Calculated properties

When VO<sub>5</sub>S [P4] (temperature: 300) is calculated with Boltzmann equation in r2SCAN+U+rVV10, the mean phonon Γ/ω (r2SCAN+U, 300 K) is 1.0 % and the off-diagonal share of the phonon thermal conductivity at room temperature in an r2SCAN+U BTE calculation is 2.20 %. We ran Boltzmann equation in r2SCAN+U on RbNiO2 [Pbca] (temperature: 300) and found that its mean phonon Γ/ω (r2SCAN+U, 300 K) is 8.3 %.